Calculated properties

r²SCAN gives In₆Pd₃Ca (P2₁/m) a plasma frequency of 4.30 eV, a rms Fermi velocity of 6.44 ×10⁵ m/s, a resistivity times mean free path of 18.3 ×10⁻¹⁶ Ω m², a lowest plasma frequency of 3.49 eV, a highest plasma frequency of 5.31 eV and a resistivity times mean free path along best axis of 12.7 ×10⁻¹⁶ Ω m².
r²SCAN predicts that Sr2InAl (Amm2) has a plasma frequency of 3.41 eV, a rms Fermi velocity of 5.33 ×10⁵ m/s, a resistivity times mean free path of 24.0 ×10⁻¹⁶ Ω m², a lowest plasma frequency of 1.65 eV, a highest plasma frequency of 5.12 eV and a resistivity times mean free path along best axis of 11.6 ×10⁻¹⁶ Ω m².
r²SCAN gives CaYSi3 (Cmcm) a plasma frequency of 3.67 eV, a rms Fermi velocity of 4.54 ×10⁵ m/s, a resistivity times mean free path of 17.8 ×10⁻¹⁶ Ω m², a lowest plasma frequency of 3.11 eV, a highest plasma frequency of 4.56 eV and a resistivity times mean free path along best axis of 12.2 ×10⁻¹⁶ Ω m².
r²SCAN predicts that Zn₅Cu₁₂Sr₂ (R3̄m) has a plasma frequency of 5.01 eV, a rms Fermi velocity of 6.20 ×10⁵ m/s, a resistivity times mean free path of 12.9 ×10⁻¹⁶ Ω m², a lowest plasma frequency of 4.79 eV, a highest plasma frequency of 5.42 eV and a resistivity times mean free path along best axis of 11.3 ×10⁻¹⁶ Ω m².
r²SCAN predicts that Sr2Rh5Bi4 (Fmmm) has a plasma frequency of 3.03 eV, a rms Fermi velocity of 3.98 ×10⁵ m/s, a resistivity times mean free path of 23.6 ×10⁻¹⁶ Ω m², a lowest plasma frequency of 2.03 eV, a highest plasma frequency of 4.32 eV and a resistivity times mean free path along best axis of 12.6 ×10⁻¹⁶ Ω m².
r²SCAN gives SrMg3Cu (Pm-3m) a plasma frequency of 4.49 eV, a rms Fermi velocity of 6.62 ×10⁵ m/s, a resistivity times mean free path of 17.4 ×10⁻¹⁶ Ω m² and a spin polarisation of current of 35 %.
r2SCAN+rVV10 predicts that La2YInN (P4/mmm) has a plasma frequency of 3.05 eV, a rms Fermi velocity of 4.60 ×10⁵ m/s, a resistivity times mean free path of 24.5 ×10⁻¹⁶ Ω m², a lowest plasma frequency of 3.04 eV, a highest plasma frequency of 3.05 eV and a resistivity times mean free path along best axis of 24.2 ×10⁻¹⁶ Ω m².
r²SCAN gives CaHfAs2 (R-3m) a plasma frequency of 2.01 eV, a rms Fermi velocity of 5.78 ×10⁵ m/s, a resistivity times mean free path of 71.5 ×10⁻¹⁶ Ω m², a lowest plasma frequency of 1.71 eV, a highest plasma frequency of 2.14 eV and a resistivity times mean free path along best axis of 63.8 ×10⁻¹⁶ Ω m².
r²SCAN gives CaPd2In2 (P4/nmm) a plasma frequency of 5.19 eV, a rms Fermi velocity of 7.13 ×10⁵ m/s, a resistivity times mean free path of 13.6 ×10⁻¹⁶ Ω m², a lowest plasma frequency of 4.00 eV, a highest plasma frequency of 5.69 eV and a resistivity times mean free path along best axis of 11.2 ×10⁻¹⁶ Ω m².
r²SCAN predicts that Sn₃AuAs₂ (Immm) has a plasma frequency of 6.55 eV, a rms Fermi velocity of 9.61 ×10⁵ m/s, a resistivity times mean free path of 11.7 ×10⁻¹⁶ Ω m², a lowest plasma frequency of 5.99 eV, a highest plasma frequency of 7.48 eV and a resistivity times mean free path along best axis of 9.12 ×10⁻¹⁶ Ω m².
r²SCAN predicts that BiZn₂Zr₅ (I4/mcm) has a plasma frequency of 2.05 eV, a rms Fermi velocity of 2.40 ×10⁵ m/s, a resistivity times mean free path of 31.1 ×10⁻¹⁶ Ω m², a lowest plasma frequency of 1.99 eV, a highest plasma frequency of 2.16 eV and a resistivity times mean free path along best axis of 29.0 ×10⁻¹⁶ Ω m².
r²SCAN gives C15 Au₂Na a plasma frequency of 5.79 eV, a rms Fermi velocity of 10.3 ×10⁵ m/s and a resistivity times mean free path of 15.3 ×10⁻¹⁶ Ω m².